Calculated properties

1. AlGa₃N₄ (P3m1): LDA unit cell volume 89.61 Å³, number of formula units Z 1
2. Co₈SiGe₃ (P6̄m2): PET-OMAD-S (machine-learned potential) unit cell volume (12 atoms) 130.5 Å³
3. Co₄IrFe (Pmmm): PBEsol (remark: not the ground state) unit cell volume (6 atoms) 66.97 Å³
4. lithium iron(III) pyrophosphate (P2₁): r²SCAN+U unit cell volume 258.1 Å³, number of formula units Z 2, volume per atom 11.73 Å³
5. GeSi3O8 (P2/m): r2SCAN unit cell volume (12 atoms) 98.04 Å³
6. AuZr₃ (P4/mmm): EAM (force field) (remark: doubtful: it relaxed to a cell whose proportions differ from the given one's by over 8%) unit cell volume 90.05 Å³, number of formula units Z 1
7. TiW2Al6 (C222): SOGGA unit cell volume (18 atoms) 277.6 Å³
8. Sb2O3Cl3 (R32): r²SCAN+rVV10 unit cell volume (hexagonal axes) 451.0 Å³, number of formula units Z 3
9. strontium tetraborate (Pmn2₁): MS2 unit cell volume 200.2 Å³, number of formula units Z 2
10. Ca2ZnRuO6 (C2/m): r2SCAN unit cell volume (20 atoms) 229.8 Å³, volume per atom 11.49 Å³
11. Ti₃ZrF₈ (R3m): rVV10 unit cell volume (hexagonal axes) 446.9 Å³, number of atoms in the cell 36, volume per atom 12.41 Å³
12. CuYP₂ (I4̄m2): SOGGA11 unit cell volume (Z = 2) 148.0 Å³
13. CuSrF₆ (R3̄m): SevenNet-0 (machine-learned potential) unit cell volume (hexagonal axes, Z = 3) 302.8 Å³, volume per atom 12.62 Å³
14. sodium iron double tungstate (P2/c): r²SCAN+U unit cell volume (24 atoms) 282.5 Å³
15. PtRu₇ (P6̄m2): PBEsol unit cell volume 108.3 Å³, number of atoms in the cell 8
16. ZnIr₃Ni₄ (C2/m): r2SCAN unit cell volume (16 atoms) 199.0 Å³, volume per atom 12.44 Å³
17. Rh₂ThAs (P2₁/c): r²SCAN+rVV10 unit cell volume 301.8 Å³, number of atoms in the cell 16, volume per atom 18.86 Å³
18. Ti5Ge (P-1): r2SCAN unit cell volume (Z = 8) 813.6 Å³, volume per atom 16.95 Å³
19. InSc₄C₂S (P6̄m2): r2SCAN unit cell volume (8 atoms) 136.3 Å³
20. Zn₆CuNi (I4/mmm): r2SCAN unit cell volume 207.7 Å³, number of atoms in the cell 16
21. Ag₄Mg₃Li (Im3̄m): PET-OMat-S (machine-learned potential) unit cell volume (16 atoms) 288.5 Å³, volume per atom 18.03 Å³
22. IrRu₃Sc₂ (R3̄m): PBEsol unit cell volume (hexagonal axes, 18 atoms) 287.6 Å³
23. HfZnO₃ (R3̄c): PBEsol unit cell volume (hexagonal axes, Z = 6) 351.7 Å³
24. TiSi₂O₆ (P3̄1m): vdW-DF2 unit cell volume (9 atoms) 83.29 Å³, volume per atom 9.254 Å³